Calculated properties

DFT-LDA run on gamma-P3N5 (Imm2, #44) finished: unit cell volume = 145.6 Å³, number of atoms in the cell = 16
DFT (PBE) run on Ag2InSn (P-6m2, #187) finished: unit cell volume = 88.65 Å³, number of formula units Z = 1